## monoclinic Ba3SrSn2S8 (#5)
DFT (r2SCAN) results
effective mass of electrons: 0.54 mₑ

## ZrTiO4 (P2/c), O vacancy, site 4g at 0.24 0.08 0.59
r2SCAN with HSE06 band edges results
remark: further charges may be stable
number of unpaired electrons per defect of charge +2: 0.00
number of unpaired electrons per defect of charge +1: 1
number of unpaired electrons per defect of charge 0: 0.00

## trigonal MnFeIn2O6 (#157)
r2SCAN+U results
theoretical density: 6.19 g/cm^3
decomposition energy (negative if stable): 11 meV/atom

## triclinic Ca2MoO5 (#1)
hybrid DFT (HSE06) results
computed smallest direct band-gap energy E_g,dir: 3.54 eV
theoretical density: 3.69 g/cm^3
decomposition energy (negative if stable): 70 meV/atom